Simulation summary

Ag2Cr3Hf4Si3O24 [R32] | r2SCAN | crystallographic density D_x 4.69 g cm⁻³ | energy above the convex hull of competing phases 51 meV atom⁻¹ | cohesive energy per atom 6.04 eV atom⁻¹